First-principles data

1. PbLuAgF₆ [P312]: hybrid DFT (HSE06) net moment per formula unit 0.00 μB
2. LiPtH3 [Pm-3m]: DFT (r2SCAN) net moment per formula unit 0.00 μB
3. NaVF₆ [R3̄]: DFT (r2SCAN) net moment per formula unit 0.00 μB
4. NiAg [Pmma]: DFT-PBEsol net moment per formula unit 0.25 μB
5. Y₄Rh₉Si₅ [R3̄m]: DFT (r2SCAN) net moment per formula unit 0.00 μB
6. rock-salt CeSb: DFT-PBE (remark: other calculations of this phase find no net moment) net moment per formula unit 0.78 μB
7. Sc₂Al [P6₃/mmc]: r2SCANh net moment per formula unit 0.77 μB
8. α-PdCl₂ [Pnnm]: r2SCAN+rVV10 net moment per formula unit 0.00 μB